Computed values

Calculations on zirconium osmium phosphide (ZrOsP) (space group #189) with DFT (r2SCAN) yield a density of states at the Fermi energy of 0.67 per eV per atom.
With PBEsol+DMFT at 600 K with a fixed double counting, paramagnetic, we obtain for Ni2Pd4Te (space group P4/mmm) (double counting: fixed, bands: pbesol, kelvin: 600) a PM-state E_gap (DMFT) of 0.0 eV, a largest screened local moment along one axis from paramagnetic DMFT of 0.68 μ_B and a largest single-axis instantaneous local moment from dynamical mean-field theory of 1.05 μ_B.
With r2SCANh, we obtain for 2H-LiNbS2 a calculated electronic band gap of 1.23 eV.
With r2SCAN+rVV10 with HSE06 band edges, we obtain for arsenic-site neodymium in SiAs4Se8 (space group #216) (in the growth that favours it most) a charge-state 0 formation energy (E_F at the VB maximum) of 0.71 eV.
With r2SCAN+rVV10, we obtain for Ca12P6N (space group #148) a ρ of 2.24 g/cm3.
With DFT (r2SCAN), we obtain for calcium lanthanum aluminum oxide (Ca2LaAlO) (space group #123) a ρλ along the worst axis of 267 ×10⁻¹⁶ Ω m².
With r2SCAN+rVV10, we obtain for SrPtBi intermetallic (space group #187) a d_NN(Pt–Bi) of 2.71 Å and a d_NN(Sr–Bi) of 3.47 Å.
Calculations on BaPd2Sb (space group Pmmn) with r2SCAN+rVV10 yield an unscreened intraband plasma energy of 3.82 eV, a minimum unscreened ħω_p over polarizations of 1.45 eV, a lowest plasmon energy of 10.71 eV, a solar absorptance at zero transmittance of 53 %, a luminous transmittance of a 10 nm thick film of 35 % and a spectral width of the indefinite-permittivity range of 0.45 eV.